## VMnCoPt [Pmmm]
SevenNet-0 (machine-learned potential) results
remark: doubtful: it relaxed to a cell whose proportions differ from the given one's by over 8%
unit cell volume: 53.68 Å³
number of atoms in the cell: 4
volume per atom: 13.42 Å³

## In<sub>4</sub>Ga<sub>2</sub>Te<sub>3</sub>Se<sub>3</sub> [P3m1]
r²SCAN+D3(BJ) results
unit cell volume: 370.2 Å³
number of atoms in the cell: 12
volume per atom: 30.85 Å³

## ScInAl<sub>2</sub>O<sub>6</sub> [Cm]
DFT-PBEsol results
unit cell volume: 212.4 Å³
number of atoms in the cell: 20

## Sc2ZnGa [Fm-3m]
PET-OMat-S (machine-learned potential) results
unit cell volume: 300.7 Å³
number of atoms in the cell: 16

## Hf<sub>5</sub>Se [C2/m]
GAM results
unit cell volume: 257.9 Å³
number of atoms in the cell: 12

## cobalt tetraphosphide (CoP<sub>4</sub>) [Immm]
DFT (LDA) results
unit cell volume: 139.6 Å³
number of atoms in the cell: 10

## PbHg<sub>3</sub>S<sub>4</sub> [I-42m]
PET-MAD-S 1.6 (machine-learned potential) results
unit cell volume: 451.8 Å³
number of atoms in the cell: 16
volume per atom: 28.24 Å³

## Ca<sub>2</sub>Cu<sub>3</sub>Mn<sub>3</sub>Ti<sub>2</sub>Tc<sub>6</sub>O<sub>24</sub> [P1]
r²SCAN+U results
unit cell volume (40 atoms): 428.0 Å³

## InGa2Al3P6 [Cm]
DFT-PBE results
unit cell volume (24 atoms): 528.2 Å³
volume per atom: 22.01 Å³

## LiNbN<sub>2</sub> [R-3m]
DFT-r2SCAN results
unit cell volume (hexagonal axes, 12 atoms): 124.9 Å³

## Ti5AlI2 [I4/mmm]
PBE+D3(BJ) results
unit cell volume: 336.9 Å³
number of atoms in the cell: 16

## Ga<sub>3</sub>B<sub>2</sub>P<sub>2</sub>Sb<sub>3</sub> [I-4m2]
SevenNet-l3i5 (machine-learned potential) results
remark: doubtful: it relaxed to a cell whose proportions differ from the given one's by over 8%
unit cell volume: 413.0 Å³
number of atoms in the cell: 20

## In<sub>3</sub>AlGa<sub>2</sub>P<sub>6</sub> [P31m]
DFT-PBEsol results
unit cell volume: 272.8 Å³
number of formula units Z: 1

## Mg<sub>2</sub>PdZn [Fm-3m]
DFT-PBEsol results
unit cell volume (Z = 4): 258.7 Å³

## ZnP2 [P63/mmc]
DFT (LDA) results
unit cell volume: 90.88 Å³
number of atoms in the cell: 6

## Pb<sub>2</sub>NCl [R-3m]
PET-OMAD-S (machine-learned potential) results
unit cell volume (hexagonal axes, 12 atoms): 264.6 Å³
volume per atom: 22.05 Å³